Simulation summary

compound, space group, method, result
La5Zn4Al, "P4/mmm, #123", r2SCAN, energy above hull 19 meV/atom; cohesive energy 3.25 eV/atom; states at Fermi level 1.02 per eV per atom; unenhanced Sommerfeld coefficient 24.0 mJ/(mol K²); density 6.11 g/cm³
Ni5Pt, "P-62m, #189", r2SCAN, energy above hull 57 meV/atom; cohesive energy 4.83 eV/atom; states at Fermi level 1.38 per eV per atom; unenhanced Sommerfeld coefficient 19.44 mJ/(mol K²); density 11.79 g/cm³; formation energy with spin-orbit coupling -0.004 eV/atom